Computed values

Q: What does RPBE give for NaSb (P2$_1$/c)?
A: The cell volume (16 atoms) is 513.3 Å³.

Q: What does r2SCAN+SOC give for Sc$_2$AsTe (R-3m)?
A: The unit cell volume (hexagonal axes, 12 atoms) is 275.1 Å³.